Computed values

antiperovskite Ho3AlC (at: R) was studied in PBEsol, harmonic, where its ratio of upper to lower edge frequency of the lowest phonon band gap (PBEsol, 1 if no gap) equals 1.36, its ZPE (PBEsol) equals 34.3 meV/atom, its vibrational contribution to the entropy at T = 298 K from DFT-PBEsol equals 177.5 J/(mol K), its vibrational heat capacity at 298 K from PBEsol harmonic phonon calculations equals 114.0 J/(mol K) and its PBEsol ω_min(R) (negative if imaginary) equals 24 1/cm.
Within PBEsol, harmonic, Li2CrO4 (#122) is found to have a ratio of upper to lower edge frequency of the lowest phonon band gap (PBEsol, 1 if no gap) of 1.12, a ZPE (PBEsol) of 77.0 meV/atom, a vibrational contribution to the entropy at T = 298 K from DFT-PBEsol of 126.7 J/(mol K) and a vibrational heat capacity at 298 K from PBEsol harmonic phonon calculations of 125.3 J/(mol K).
Within PBEsol, harmonic, ZrPdSb (#186) (element: Sb) is found to have a ratio of upper to lower edge frequency of the lowest phonon band gap (PBEsol, 1 if no gap) of 1, a ZPE (PBEsol) of 23.9 meV/atom, a vibrational contribution to the entropy at T = 298 K from DFT-PBEsol of 118.2 J/(mol K), a Sb-projected mean phonon frequency from PBEsol of 136 1/cm, an antimony mean force constant ⟨F⟩ calculated with PBEsol of 152 N/m and a one-dimensional root mean square displacement of antimony atoms at 0 K (PBEsol) of 0.0355 Å.
Sc5Sn3 (#193) was studied in PBEsol, harmonic, where its ratio of upper to lower edge frequency of the lowest phonon band gap (PBEsol, 1 if no gap) equals 1.04, its ZPE (PBEsol) equals 29.7 meV/atom and its vibrational contribution to the entropy at T = 298 K from DFT-PBEsol equals 272.8 J/(mol K).
LiYBe2F8 (I-4m2) was studied in PBEsol, harmonic, where its ratio of upper to lower edge frequency of the lowest phonon band gap (PBEsol, 1 if no gap) equals 1.07, its ZPE (PBEsol) equals 64.3 meV/atom, its vibrational contribution to the entropy at T = 298 K from DFT-PBEsol equals 269 J/(mol K) and its vibrational heat capacity at 298 K from PBEsol harmonic phonon calculations equals 232 J/(mol K).
Within PBEsol, harmonic, NaHgBi (#216) is found to have a ratio of upper to lower edge frequency of the lowest phonon band gap (PBEsol, 1 if no gap) of 1.63, a ZPE (PBEsol) of 17.2 meV/atom and a vibrational contribution to the entropy at T = 298 K from DFT-PBEsol of 147.6 J/(mol K).
Within PBEsol, harmonic, NaLiLu2O4 (#160) (element: Lu) is found to have a ratio of upper to lower edge frequency of the lowest phonon band gap (PBEsol, 1 if no gap) of 1.11, a ZPE (PBEsol) of 55.1 meV/atom, a vibrational contribution to the entropy at T = 298 K from DFT-PBEsol of 180.8 J/(mol K), a vibrational heat capacity at 298 K from PBEsol harmonic phonon calculations of 164.8 J/(mol K), a Lu-projected mean phonon frequency from PBEsol of 137 1/cm and a one-dimensional root mean square displacement of lutetium atoms at 298 K (PBEsol) of 0.067 Å.
Pd3Pb2S2 (R-3m) was studied in PBEsol, harmonic, where its ratio of upper to lower edge frequency of the lowest phonon band gap (PBEsol, 1 if no gap) equals 1.58, its ZPE (PBEsol) equals 26.7 meV/atom, its vibrational contribution to the entropy at T = 298 K from DFT-PBEsol equals 286.3 J/(mol K) and its vibrational heat capacity at 298 K from PBEsol harmonic phonon calculations equals 165.2 J/(mol K).
Within PBEsol, harmonic, Na3Co2AlO6 (#12) is found to have a ratio of upper to lower edge frequency of the lowest phonon band gap (PBEsol, 1 if no gap) of 1, a ZPE (PBEsol) of 72.5 meV/atom, a vibrational contribution to the entropy at T = 298 K from DFT-PBEsol of 181 J/(mol K) and a vibrational heat capacity at 298 K from PBEsol harmonic phonon calculations of 222 J/(mol K).
Within PBEsol, harmonic, TlTh2Te6 (Immm) is found to have a ratio of upper to lower edge frequency of the lowest phonon band gap (PBEsol, 1 if no gap) of 1.06, a ZPE (PBEsol) of 16.6 meV/atom, a vibrational contribution to the entropy at T = 298 K from DFT-PBEsol of 441.9 J/(mol K) and a vibrational heat capacity at 298 K from PBEsol harmonic phonon calculations of 220.5 J/(mol K).
Li4BaAl (R-3m) (element: Ba) was studied in PBEsol, harmonic, where its ratio of upper to lower edge frequency of the lowest phonon band gap (PBEsol, 1 if no gap) equals 1, its ZPE (PBEsol) equals 40.9 meV/atom, its vibrational contribution to the entropy at T = 298 K from DFT-PBEsol equals 181.8 J/(mol K), its Ba-projected mean phonon frequency from PBEsol equals 48 1/cm, its barium mean force constant ⟨F⟩ calculated with PBEsol equals 22 N/m and its one-dimensional root mean square displacement of barium atoms at 0 K (PBEsol) equals 0.0537 Å.
Within PBEsol, harmonic, CrB-type ScSi (#63) is found to have a ratio of upper to lower edge frequency of the lowest phonon band gap (PBEsol, 1 if no gap) of 1, a ZPE (PBEsol) of 47.7 meV/atom and a vibrational contribution to the entropy at T = 298 K from DFT-PBEsol of 45.4 J/(mol K).
Within PBEsol, harmonic, InS (Pnnm) (element: In) is found to have a ratio of upper to lower edge frequency of the lowest phonon band gap (PBEsol, 1 if no gap) of 1.25, a ZPE (PBEsol) of 31.6 meV/atom, a vibrational contribution to the entropy at T = 298 K from DFT-PBEsol of 71.4 J/(mol K), an In-projected mean phonon frequency from PBEsol of 109 1/cm, an indium mean force constant ⟨F⟩ calculated with PBEsol of 116 N/m and a one-dimensional root mean square displacement of indium atoms at 0 K (PBEsol) of 0.0435 Å. When it is measured, the standard entropy is 67 J/(mol K) (298.15 K).
Within PBEsol, harmonic, YO(OH) (Pmn21) is found to have a ratio of upper to lower edge frequency of the lowest phonon band gap (PBEsol, 1 if no gap) of 1.2, a ZPE (PBEsol) of 117.5 meV/atom and a vibrational contribution to the entropy at T = 298 K from DFT-PBEsol of 68.8 J/(mol K).
NaLi2Br3 (Cmc21) was studied in PBEsol, harmonic, where its ratio of upper to lower edge frequency of the lowest phonon band gap (PBEsol, 1 if no gap) equals 1.18, its ZPE (PBEsol) equals 30.0 meV/atom, its vibrational contribution to the entropy at T = 298 K from DFT-PBEsol equals 241.8 J/(mol K) and its vibrational heat capacity at 298 K from PBEsol harmonic phonon calculations equals 139.2 J/(mol K).
MgZnNF (P4/mmm) (element: Zn) was studied in PBEsol, harmonic, where its ratio of upper to lower edge frequency of the lowest phonon band gap (PBEsol, 1 if no gap) equals 1.05, its ZPE (PBEsol) equals 52.6 meV/atom, its vibrational contribution to the entropy at T = 298 K from DFT-PBEsol equals 98.4 J/(mol K), its vibrational heat capacity at 298 K from PBEsol harmonic phonon calculations equals 83.2 J/(mol K), its Zn-projected mean phonon frequency from PBEsol equals 180 1/cm and its one-dimensional root mean square displacement of zinc atoms at 298 K (PBEsol) equals 0.082 Å.